First-principles data

Ir5Co2Fe14Ta19Zr2Sr8Ge5Sb16S8 (Imm2), gap: HSE06, wavelength: 365, period: 100, width: 30, height: 150 by r2SCAN with the gap of HSE06, with independent particles => film refractive index at 365 nm 3.51, extinction coefficient k of the film at 365 nm 2.63